First-principles data

At the r²SCAN level, ordered RhAsTe0.75S0.25 (space group No. 8) shows a mean distance from the Te site to its 4 nearest neighbours of 2.611 Å.